Computed values

1. CrMn5Al2Si10 in P2, No. 3: r²SCAN net magnetic moment 0.00 μB/formula unit
2. Mn3Ga2O8 in C2/m, No. 12: r²SCAN+U (remark: the magnetic order is undecided) net magnetic moment 11.00 μB/formula unit
3. Fe4Pt3Ni in Pmmm, No. 47: r²SCAN+rVV10 (remark: another spin order may be lower) net magnetic moment 14.23 μB/formula unit
4. Fe3Ru2Si3 in P63/mcm: r²SCAN net magnetic moment 0.00 μB/formula unit
5. CoPtPdCu in F-43m: LDA (remark: another spin order may be lower) net magnetic moment 2.53 μB/formula unit
6. ZrV2Se4 in Cm, No. 8: HSE net magnetic moment 0.00 μB/formula unit
7. MgTiV(PO4)3 in Cc, No. 9: r²SCAN+U net magnetic moment 2.00 μB/formula unit
8. KNa2Sc4Cu5Sn5 in P3m1, No. 156: r²SCAN+rVV10 net magnetic moment 0.00 μB/formula unit
9. cubic Laves phase ScAl2: r²SCAN net magnetic moment 0.00 μB/formula unit
10. AgPb4O4Cl in P4/n, No. 85: r²SCAN+rVV10 net magnetic moment 0.00 μB/formula unit
11. Li7Nb8O24 in P1, No. 1: r²SCAN net magnetic moment 1.00 μB/formula unit
12. CsTlI2 in Fm-3m, No. 225: HSEsol net magnetic moment 0.00 μB/formula unit
13. 3R β-CuSCN: HSE net magnetic moment 0.00 μB/formula unit
14. Y2CoIrGa4 in Amm2: r²SCAN net magnetic moment 0.00 μB/formula unit
15. MnAu2Ga in Pmmm, No. 47: r²SCAN net magnetic moment 0.00 μB/formula unit
16. wolframite-type NiMoO4 in P2/c: r²SCAN+rVV10 net magnetic moment 0.00 μB/formula unit
17. Bi15MoSb16Te48 in Cm, No. 8: r²SCAN+rVV10 (remark: the magnetic order is undecided) net magnetic moment 3.00 μB/formula unit
18. 1T-PtSe2 in P-3m1: optB86b-vdW net magnetic moment 0.00 μB/formula unit
19. Br3Cl in Pmmn, No. 59: r²SCAN+rVV10 net magnetic moment 0.00 μB/formula unit
20. CeMo2O8 in P-3m1, No. 164: r²SCAN+rVV10 net magnetic moment 0.00 μB/formula unit
21. α-VIr: HSE06+D3 net magnetic moment 0.00 μB/formula unit
22. TlNi3F7 in Imma, No. 74: PBE+U net magnetic moment 0.00 μB/formula unit
23. Ni2NbPO7 in Cm, No. 8: GGA-PBEsol (remark: not the ground state) net magnetic moment 4.00 μB/formula unit
24. BaIrGe in P4/nmm, No. 129: r²SCAN (remark: the magnetic order is undecided) net magnetic moment 0.35 μB/formula unit